DFT results

According to PBEsol, In4PAsSb2 (P3m1, #156) has a unit-cell volume of 244.7 Å³ and a number of formula units Z of 1.
According to rigid-ion Morse (force field), GeSnO4 (Cmmm, #65) has a unit-cell volume of 127.6 Å³ and a number of formula units Z of 2.
At the r2SCAN level, Ga2AlAs3 (Imm2, #44) shows a unit-cell volume of 273.6 Å³ and a number of atoms in the cell of 12.
At the r2SCAN level, Sr2BiAlO6 (Fm-3m, #225) shows a unit-cell volume (Z = 4) of 501.6 Å³ and a volume per atom of 12.54 Å³.
According to PET-OMat-S (machine-learned potential), Ta2Nb2VC5 (Imm2) has a unit-cell volume of 218.8 Å³, a number of formula units Z of 2 and a volume per atom of 10.94 Å³.
At the r2SCAN level, Hg3Ni2Te2Cl6 (P-3m1, #164) shows a unit-cell volume of 358.4 Å³, a number of atoms in the cell of 13 and a volume per atom of 27.57 Å³.
According to optB86b-vdW, Mg2IrSi (R3m, #160) has a unit-cell volume (hexagonal axes) of 204.2 Å³ and a number of atoms in the cell of 12.
According to MACE-MPA-0 (machine-learned potential), Au2AgSn (P-6m2) has a unit-cell volume of 90.65 Å³, a number of atoms in the cell of 4 and a volume per atom of 22.66 Å³.
At the r2SCAN level, Mg15Ti2O14NF4 (Pm, #6) shows a unit-cell volume of 702.7 Å³, a number of atoms in the cell of 72 and a volume per atom of 9.760 Å³.
According to PET-OMat-S (machine-learned potential), TiVSi4 (F222, #22) has a unit-cell volume (Z = 4) of 323.3 Å³.
According to HSE06, rhombohedral GdOF has a unit-cell volume (hexagonal axes, 18 atoms) of 249.8 Å³.
At the PBE+D3 level, GaAlAs2 (P3m1, #156) shows a unit-cell volume of 93.18 Å³ and a number of formula units Z of 1.